Computed values

orthorhombic ordered Cu2Te2.5S0.5 in Pmmn, element: Cu
functional: r²SCAN, harmonic
r2SCAN rms vibrational amplitude of Cu per Cartesian direction at 298 K: 0.145 Å